* GaIn2P2Sb in P3m1: PBE volume of the conventional unit cell (6 atoms) 165.9 Å³, volume per atom 27.66 Å³